Calculated properties

In(101) on Nb2O5(111) (B-type pentoxide structure) by r2SCAN+rVV10 -> interface spacing 2.11 Å
HfGeO$_4$(001)–Ir(111) interface by r2SCAN+rVV10 -> interface spacing 2.02 Å
SrF$_2$(110)–Re(0001) interface by r2SCAN+rVV10 -> interface spacing 2.37 Å
WO$_3$(001)–Ni(001) interface by r2SCAN+rVV10 -> interface spacing 1.46 Å
Sb$_2$O$_3$(100)–CoAl(110) interface by r2SCAN+rVV10 -> interface spacing 2.29 Å
LaInO$_3$(001)–Ir(111) interface by r2SCAN+rVV10 -> interface spacing 1.74 Å
Li$_3$PO$_4$(110)–Pb(111) interface by r2SCAN+rVV10 -> interface spacing 2.94 Å
Pb(001) on MgF2(100) (rutile structure) by r2SCAN+rVV10 -> interface spacing 2.91 Å
rock salt-structured TaN(110)–Sb(0001) interface by r2SCAN+rVV10 -> interface spacing 2.46 Å
monolayer BiOI on TaN(100) by r2SCAN+rVV10 -> interface distance d 3.06 Å, contact work function 3.18 eV, vacuum level shift on adding the 2D layer 0.799 eV
MgO(110)–Bi(0001) interface by r2SCAN+rVV10 -> interface spacing 2.61 Å
S-terminated Ti$_2$SC(0001)–Ir(111) interface by r2SCAN+rVV10 -> interface spacing 2.10 Å
HfGeO$_4$(001)–Pt(001) interface by r2SCAN+rVV10 -> interface spacing 2.08 Å
LiYF$_4$(112)–Pt(111) interface by r2SCAN+rVV10 -> interface spacing 2.27 Å
bixbyite-structured In$_2$O$_3$(110)–Ni(001) interface by r2SCAN+rVV10 -> interface spacing 1.66 Å
Ta$_2$O$_5$(111)–TiN(001) interface by r2SCAN+rVV10 -> interface spacing 1.88 Å
Au(111) on PbO(001) (litharge structure) by r2SCAN+rVV10 -> interface spacing 2.87 Å
La$_2$O$_3$(0001)–NiAl(110) interface by r2SCAN+rVV10 -> interface spacing 2.07 Å
MgO(001)–Mo(110) interface by r2SCAN+rVV10 -> interface spacing 2.60 Å
SrHfO$_3$(001)–Ba(110) interface by r2SCAN+rVV10 -> interface spacing 1.79 Å
Sb$_2$O$_3$(100)–Hf(0001) interface by r2SCAN+rVV10 -> interface spacing 2.04 Å
MgTiO$_3$(0001)–W(110) interface by r2SCAN+rVV10 -> interface spacing 1.93 Å
Ag(111) on NaTaO3(120) (orthorhombic perovskite structure) by r2SCAN+rVV10 -> interface spacing 2.13 Å
VC(110)–Cr(110) interface by r2SCAN+rVV10 -> interface spacing 1.47 Å
zinc blende-structured BN(110)–Ga(010) interface by r2SCAN+rVV10 -> interface spacing 1.81 Å
Os(0001) on C(110) (diamond structure) by r2SCAN+rVV10 -> interface spacing 1.93 Å
AlF$_3$(01$\bar{1}$2)–Ca(111) interface by r2SCAN+rVV10 -> interface spacing 1.01 Å
NaTaO$_3$(001)–Sb(0001) interface by r2SCAN+rVV10 -> interface spacing 2.72 Å
Ti(0001) on WB(112) (α-MoB structure) by r2SCAN+rVV10 -> interface spacing 1.58 Å